Simulation summary

| Crystal | Space group | Theory | Remark | Result |
|---|---|---|---|---|
| beta-CrPO4 | Cmcm, orthorhombic | r²SCAN+U shifted to the HSE06 gap | - | onset of direct absorption at 1 per μm 4.44 eV; calculated onset above band gap 0.12 eV; onset of direct absorption at 10 per μm 5.64 eV; direct absorption at 589 nm 0.00 per μm; efficiency of an ideal solar cell 0.5 μm thick by direct absorption 0.0 % |
| Na2TiWO6 | P4mm, tetragonal | r²SCAN shifted to the HSE06 gap | - | onset of direct absorption at 1 per μm 3.87 eV; calculated onset above band gap 0.93 eV; onset of direct absorption at 10 per μm 3.97 eV; direct absorption at 589 nm 0.00 per μm; efficiency of an ideal solar cell 0.5 μm thick by direct absorption 0.2 % |
| BaSrSiSe4 | P21/m | r²SCAN+rVV10 shifted to the HSE06 gap | - | onset of direct absorption at 1 per μm 3.43 eV; calculated onset above band gap 0.26 eV; onset of direct absorption at 10 per μm 4.08 eV; direct absorption at 589 nm 0.00 per μm; efficiency of an ideal solar cell 0.5 μm thick by direct absorption 1.3 % |
| CaCrF4 | I4/mcm, tetragonal | r²SCAN+U shifted to the HSE06 gap | - | onset of direct absorption at 1 per μm 5.63 eV; calculated onset above band gap 1.14 eV; onset of direct absorption at 10 per μm 9.45 eV; direct absorption at 589 nm 0.00 per μm; efficiency of an ideal solar cell 0.5 μm thick by direct absorption 0.0 % |
| SrMn2O4 | Pmmn | r²SCAN+U shifted to the HSE06 gap | - | onset of direct absorption at 1 per μm 3.60 eV; calculated onset above band gap 0.03 eV; onset of direct absorption at 10 per μm 5.11 eV; direct absorption at 589 nm 0.00 per μm; efficiency of an ideal solar cell 0.5 μm thick by direct absorption 0.8 % |
| Ca2CdTeO6 | P21/c | r²SCAN shifted to the HSE06 gap | - | onset of direct absorption at 1 per μm 4.45 eV; calculated onset above band gap 0.68 eV; onset of direct absorption at 10 per μm 4.84 eV; direct absorption at 589 nm 0.00 per μm; efficiency of an ideal solar cell 0.5 μm thick by direct absorption 0.0 % |
| Cs3K3MnBr8 | R-3m, rhombohedral | r²SCAN+U+rVV10 shifted to the HSE06 gap | - | onset of direct absorption at 1 per μm 5.12 eV; calculated onset above band gap 0.65 eV; onset of direct absorption at 10 per μm 5.91 eV; direct absorption at 589 nm 0.00 per μm; efficiency of an ideal solar cell 0.5 μm thick by direct absorption 0.0 % |
| C14H12N2O4Pb | P-1 | r²SCAN+rVV10 shifted to the HSE06 gap | - | onset of direct absorption at 1 per μm 3.59 eV; calculated onset above band gap 0.07 eV; onset of direct absorption at 10 per μm 3.80 eV; direct absorption at 589 nm 0.00 per μm; efficiency of an ideal solar cell 0.5 μm thick by direct absorption 0.9 % |
| C10H10Br2Cl4N2O2U | C2/m, monoclinic | r²SCAN shifted to the HSE06 gap + spin-orbit coupling | - | onset of direct absorption at 1 per μm 4.23 eV; calculated onset above band gap 0.26 eV; direct absorption at 589 nm 0.00 per μm; efficiency of an ideal solar cell 0.5 μm thick by direct absorption 0.0 % |
| Ca4Se3Cl2 | C2/m, monoclinic | r²SCAN+rVV10 shifted to the HSE06 gap | - | onset of direct absorption at 1 per μm 4.06 eV; calculated onset above band gap 0.40 eV; onset of direct absorption at 10 per μm 4.41 eV; direct absorption at 589 nm 0.00 per μm; efficiency of an ideal solar cell 0.5 μm thick by direct absorption 0.0 % |
| Cs2HfW3O12 | C2, monoclinic | r²SCAN shifted to the HSE06 gap | - | onset of direct absorption at 1 per μm 4.64 eV; calculated onset above band gap 0.23 eV; onset of direct absorption at 10 per μm 5.19 eV; direct absorption at 589 nm 0.00 per μm; efficiency of an ideal solar cell 0.5 μm thick by direct absorption 0.0 % |
| NdNiB5O10 | P21/c, monoclinic | r²SCAN+U shifted to the HSE06 gap | 4f levels left out | onset of direct absorption at 1 per μm 5.34 eV; calculated onset above band gap 0.15 eV; onset of direct absorption at 10 per μm 8.32 eV; direct absorption at 589 nm 0.00 per μm; efficiency of an ideal solar cell 0.5 μm thick by direct absorption 0.0 % |
| CaMgZn2O4 | I-42m, tetragonal | r²SCAN shifted to the HSE06 gap | - | onset of direct absorption at 1 per μm 3.71 eV; calculated onset above band gap 0.10 eV; onset of direct absorption at 10 per μm 4.38 eV; direct absorption at 589 nm 0.00 per μm; efficiency of an ideal solar cell 0.5 μm thick by direct absorption 0.5 % |
| TlGaPaCl6 | P-31c | r²SCAN+rVV10 shifted to the HSE06 gap | - | onset of direct absorption at 1 per μm 4.71 eV; calculated onset above band gap 1.31 eV; onset of direct absorption at 10 per μm 5.71 eV; direct absorption at 589 nm 0.00 per μm; efficiency of an ideal solar cell 0.5 μm thick by direct absorption 0.2 % |
| Yb2O2(SO4) | C2/c | r²SCAN shifted to the HSE06 gap | - | onset of direct absorption at 1 per μm 4.29 eV; calculated onset above band gap 0.01 eV; onset of direct absorption at 10 per μm 4.31 eV; direct absorption at 589 nm 0.00 per μm; efficiency of an ideal solar cell 0.5 μm thick by direct absorption 0.0 % |
| Fr2MnS2 | Ibam, orthorhombic | r²SCAN+rVV10 shifted to the HSE06 gap | - | onset of direct absorption at 1 per μm 3.23 eV; calculated onset above band gap 0.29 eV; onset of direct absorption at 10 per μm 3.73 eV; direct absorption at 589 nm 0.00 per μm; efficiency of an ideal solar cell 0.5 μm thick by direct absorption 2.3 % |
| K2Ag2PbF6 | C2/m, monoclinic | r²SCAN shifted to the HSE06 gap | - | onset of direct absorption at 1 per μm 4.42 eV; calculated onset above band gap 0.21 eV; onset of direct absorption at 10 per μm 4.63 eV; direct absorption at 589 nm 0.00 per μm; efficiency of an ideal solar cell 0.5 μm thick by direct absorption 0.0 % |
| SmBO3 | P-1 | r²SCAN shifted to the HSE06 gap | 4f levels left out | onset of direct absorption at 1 per μm 7.16 eV; calculated onset above band gap 0.19 eV; onset of direct absorption at 10 per μm 7.62 eV; direct absorption at 589 nm 0.00 per μm; efficiency of an ideal solar cell 0.5 μm thick by direct absorption 0.0 % |
| Cs3NaIn2Br6 | C2/m, monoclinic | r²SCAN+rVV10 shifted to the HSE06 gap | - | onset of direct absorption at 1 per μm 3.77 eV; calculated onset above band gap 0.35 eV; onset of direct absorption at 10 per μm 4.06 eV; direct absorption at 589 nm 0.00 per μm; efficiency of an ideal solar cell 0.5 μm thick by direct absorption 0.3 % |
| K2CaP2O7 | P21/c, monoclinic | r²SCAN shifted to the HSE06 gap | - | onset of direct absorption at 1 per μm 7.90 eV; calculated onset above band gap 1.11 eV; onset of direct absorption at 10 per μm 8.74 eV; direct absorption at 589 nm 0.00 per μm; efficiency of an ideal solar cell 0.5 μm thick by direct absorption 0.0 % |
| (NH4)2Mg(SO4)2·6H2O | P21/c | r²SCAN+rVV10 shifted to the HSE06 gap | - | onset of direct absorption at 1 per μm 8.13 eV; calculated onset above band gap 0.85 eV; onset of direct absorption at 10 per μm 9.26 eV; direct absorption at 589 nm 0.00 per μm; efficiency of an ideal solar cell 0.5 μm thick by direct absorption 0.0 % |
| CH3I | Pnma, orthorhombic | r²SCAN+rVV10 shifted to the HSE06 gap | - | onset of direct absorption at 1 per μm 4.73 eV; calculated onset above band gap 0.28 eV; onset of direct absorption at 10 per μm 5.12 eV; direct absorption at 589 nm 0.00 per μm; efficiency of an ideal solar cell 0.5 μm thick by direct absorption 0.0 % |
| K2TiBr2Cl4 | I4/mmm, tetragonal | r²SCAN+rVV10 shifted to the HSE06 gap | - | onset of direct absorption at 1 per μm 3.09 eV; calculated onset above band gap 0.13 eV; onset of direct absorption at 10 per μm 3.32 eV; direct absorption at 589 nm 0.00 per μm; efficiency of an ideal solar cell 0.5 μm thick by direct absorption 3.8 % |
| C12H22O4Pb | P-1, triclinic | r²SCAN+rVV10 shifted to the HSE06 gap | - | onset of direct absorption at 1 per μm 5.79 eV; calculated onset above band gap 0.21 eV; onset of direct absorption at 10 per μm 5.94 eV; direct absorption at 589 nm 0.00 per μm; efficiency of an ideal solar cell 0.5 μm thick by direct absorption 0.0 % |